First-principles data

ThRu$_4$Sb$_{12}$ [Im$\bar{3}$, No. 204] was studied in DFT (r2SCAN), where its magnetic moment equals 0.00 Bohr magnetons per atom.
Within DFT (r2SCAN), double perovskite Sr$_2$TmRuO$_6$ (remark: 4f moments left out) is found to have a magnetic moment of 0.00 Bohr magnetons per atom.
Measurements on FePd3 (Cu3Au type, Pm-3m) find a saturation moment per atom of 1 μB (approximate value). Within SOGGA, FePd$_3$ [Pmmn, No. 59] (spins up-down-up-down) is found to have a magnetic moment of 0.00 Bohr magnetons per atom.
Ba$_{24}$Sr$_{11}$VO$_{36}$ [P1, No. 1] was studied in DFT (r2SCAN) (remark: the magnetic order is undecided), where its magnetic moment equals 0.04 Bohr magnetons per atom.
Ru2Ir2Co [Immm] was studied in DFT (LDA), where its magnetic moment equals 0.08 Bohr magnetons per atom.
Within LDA (VWN), FeMn [Pm$\bar{3}$m, No. 221] (remark: doubtful: the result may owe much to the strain of another method's geometry) is found to have a magnetic moment of 1.60 Bohr magnetons per atom.
Ca3La2Ni6 [R-3m] was studied in r2SCAN+rVV10 (remark: the magnetic order is undecided), where its magnetic moment equals 0.00 Bohr magnetons per atom.
Zn2In2S5 [P-3m1] was studied in r2SCAN+rVV10, where its magnetic moment equals 0.00 Bohr magnetons per atom.